Co$_5$InLa$_{11}$ (C2/m, #12) by r²SCAN -> E above hull 90 meV per atom, energy of cohesion 4.13 eV/atom, DOS(E$_F$) 0.74 per eV per atom, unrenormalised electronic heat capacity coefficient 29.8 mJ/(mol K²), crystal density 6.59 g/cm3